{"formula": "La4As2SbBi", "sg": "P2/m", "case": "-1.2% uniaxial strain along [100]", "xc": "r²SCAN", "maximum first-shell bond length around arsenic [Å]": 3.139, "average transverse strain [%]": 0.354}